First-principles data

When HfN4NbZr2 (P2/m) is calculated with r²SCAN, the volume of the unit cell is 92.80 Å³ and the number of atoms in the cell is 8.
We ran PET-OMat-S (machine-learned potential) on PtAu2Hg (Cmm2) and found that its volume of the unit cell (Z = 2) is 145.2 Å³.
We ran vdW-DF3-opt2 on CaSb2Te4 (R-3m) and found that its volume of the unit cell (hexagonal axes) is 684.4 Å³ and its number of formula units Z is 3.
We ran GGA-PBEsol on AgNi2Sn (Fm-3m) and found that its volume of the unit cell (Z = 4) is 225.6 Å³.
We ran BLYP on LiClF (I4/mmm) and found that its volume of the unit cell (12 atoms) is 194.9 Å³ and its volume per atom is 16.24 Å³.
When C4Lu2RuSc (Immm) is calculated with r²SCAN, the volume of the unit cell (16 atoms) is 198.6 Å³ and the volume per atom is 12.41 Å³.
When AlFe3Ti2 (R-3m) is calculated with GGA-PBEsol, the volume of the unit cell (hexagonal axes, Z = 3) is 230.9 Å³.
When BFeNi (Fmmm) is calculated with MACE-MPA-0 (machine-learned potential), the volume of the unit cell (Z = 8) is 214.0 Å³.
When HgZn5S5Se (P3m1) is calculated with GGA-PBEsol, the volume of the unit cell (Z = 1) is 248.0 Å³.
We ran r²SCAN+U on CrLi4Mn3O16P4 (Pm) and found that its volume of the unit cell (Z = 1) is 300.7 Å³.
When BaNa4P2 (R-3m) is calculated with LAK, the volume of the unit cell (hexagonal axes) is 527.9 Å³ and the number of atoms in the cell is 21.
When CoNi4Ru3 (P2/m) is calculated with SevenNet-l3i5 (machine-learned potential), the volume of the unit cell (Z = 1) is 95.92 Å³.
When C6CrMo2NbW2 (Cm) is calculated with MS-B86bl, the volume of the unit cell is 246.1 Å³ and the number of atoms in the cell is 24.
We ran HSE on AuCoSn (I4/mmm) and found that its volume of the unit cell (Z = 4) is 203.5 Å³.
When AlCoNb10O48Sc10Ta2 (P1) is calculated with r²SCAN, the volume of the unit cell (72 atoms) is 823.7 Å³.
When LaRb3S6Y2 (C2/m) is calculated with r²SCAN+rVV10, the volume of the unit cell is 674.4 Å³ and the number of formula units Z is 2.
We ran GGA-PBEsol on Al3Ir4Mg (Im-3m) and found that its volume of the unit cell (Z = 2) is 216.6 Å³.
When Br2CoF2K2 (C2/m) is calculated with CHGNet 0.3.0 (machine-learned potential), the volume of the unit cell (Z = 2) is 328.8 Å³.
When AgAu6Sn (P-6m2) is calculated with r²SCAN, the volume of the unit cell (Z = 1) is 145.1 Å³.
When MoAl4 (I4/m) is calculated with r²SCAN, the volume of the unit cell (Z = 2) is 150.8 Å³.
When δ′-NTi2 (I4_1/amd) is calculated with PET-MAD-S 1.6 (machine-learned potential), the volume of the unit cell (Z = 4) is 150.7 Å³.
We ran r²SCAN on Zr2Be16Al (R3m) and found that its volume of the unit cell (hexagonal axes) is 558.6 Å³, its number of atoms in the cell is 57 and its volume per atom is 9.800 Å³.
We ran r²SCAN on AlNiRuTi (F-43m) and found that its volume of the unit cell is 211.9 Å³ and its number of atoms in the cell is 16.
We ran r²SCAN+U on As2Co2O5 (C2) and found that its volume of the unit cell (18 atoms) is 284.9 Å³ and its volume per atom is 15.83 Å³.
When NbS5Te3W3 (Cm) is calculated with PBE+D3(BJ), the volume of the unit cell (24 atoms) is 487.6 Å³.
We ran r²SCAN+rVV10 on B4CaV (P6/mmm) and found that its volume of the unit cell (6 atoms) is 57.56 Å³.
When KNaO (P4/nmm) is calculated with r²SCAN, the volume of the unit cell (Z = 2) is 97.14 Å³.
When Al5SiSr4 (Amm2) is calculated with HSE, the volume of the unit cell is 586.1 Å³ and the number of atoms in the cell is 20.
We ran GGA-PBEsol on Ge2MgNi3 (P6mm) and found that its volume of the unit cell (Z = 1) is 84.12 Å³ and its volume per atom is 14.02 Å³.
When As4HgNa4Zn3 (I-42m) is calculated with r²SCAN, the volume of the unit cell is 505.6 Å³, the number of formula units Z is 2 and the volume per atom is 21.07 Å³.
When CuI (Cm) is calculated with vdW-DF-cx, the volume of the unit cell (24 atoms) is 631.4 Å³.
We ran GGA-PBEsol on Al6CoNi (R3m) and found that its volume of the unit cell (hexagonal axes, Z = 3) is 343.7 Å³.